First-principles data

When hexagonal Li2AgP [No. 194] is calculated with r2SCAN, the cell volume (8 atoms) is 124.5 Å³ and the volume per atom is 15.56 Å³.

We ran PET-MAD-S 1.6 (machine-learned potential) on monoclinic NaCd2InSeS3 [No. 8] and found that its cell volume is 427.8 Å³, its number of formula units Z is 2 and its volume per atom is 26.74 Å³.

We ran PBEsol on cubic PdNi4S8 [No. 216] and found that its cell volume (Z = 4) is 843.2 Å³.

When tetragonal CuCdHgAlSe4 [No. 82] is calculated with r2SCAN, the cell volume (Z = 2) is 402.1 Å³.

When Tl4AsBi3 [P-43m] is calculated with SevenNet-0 (machine-learned potential), the cell volume (8 atoms) is 322.4 Å³.

We ran r²SCAN+rVV10 on monoclinic Y3GaTe2 [No. 12] and found that its cell volume is 679.0 Å³ and its number of formula units Z is 4.

When orthorhombic Ba2ScNbO6 [No. 25] is calculated with SevenNet-0 (machine-learned potential), the cell volume (10 atoms) is 146.8 Å³ and the volume per atom is 14.68 Å³.

When RbMnScTe3 [Cmcm] is calculated with r²SCAN+rVV10, the cell volume (24 atoms) is 770.4 Å³.